Simulation summary

We ran DFT-PBEsol on intermetallic Ca2NiPt3 (R-3m, no. 166) and found that its volume of the conventional unit cell (hexagonal axes, Z = 3) is 312.2 Å³. When SbPO2F6 (P-1) is calculated with r²SCAN+D3(BJ), the unit cell volume (20 atoms) is 278.4 Å³.